Calculated properties

1. orthorhombic Ti<sub>2</sub>Cr<sub>3</sub>La<sub>3</sub>Ba<sub>2</sub>O<sub>15</sub> [Cmmm]: r2SCAN+U splitting between the top valence band and the next same-spin band 0.00 eV